Calculated properties

crystal; symmetry; theory; result
rhombohedral Ge1 S1; R-3m; r2SCAN+rVV10; "unit cell volume (hexagonal axes) 254.8 Å³; number of formula units Z 6"
tetragonal Bi1 Li1 N4 Ta2; I-4m2; DFT (PBEsol); "unit cell volume 184.9 Å³; number of atoms in the cell 16"
orthorhombic Mn1 O6 Pd3; Cmmm; r2SCAN+rVV10; "unit cell volume 220.5 Å³; number of atoms in the cell 20"
monoclinic B2 Co1 O4; Pc; r2SCAN meta-GGA; "unit cell volume 117.7 Å³; number of atoms in the cell 14; volume per atom 8.410 Å³"
orthorhombic As1 Ce1 Rh1; Pnma; r2SCAN meta-GGA; "unit cell volume 242.3 Å³; number of atoms in the cell 12; volume per atom 20.19 Å³"
2H β-GaSe; -; PBE+D3(BJ); "unit cell volume 196.2 Å³; number of atoms in the cell 8"
BaSi2; P6/mmm; r2SCAN meta-GGA; unit cell volume (Z = 1) 75.54 Å³
CsC2O2; C2/m; DFT-LDA; unit cell volume (Z = 4) 344.6 Å³
rhombohedral Ga3 Hf1 Ni1 Zr1; R3m; SevenNet-0 (machine-learned potential); "unit cell volume (hexagonal axes, 18 atoms) 290.6 Å³; volume per atom 16.14 Å³"
rhombohedral Ag2 Br6 Sn1 Sr1; R-3; r2SCAN+rVV10; unit cell volume (hexagonal axes, 30 atoms) 936.9 Å³
tetragonal Hf4 N3; I4/mmm; r2SCAN meta-GGA; "unit cell volume 185.3 Å³; number of formula units Z 2"
K2Sr2STe2; Immm; BEEF-vdW; "unit cell volume 537.2 Å³; number of formula units Z 2"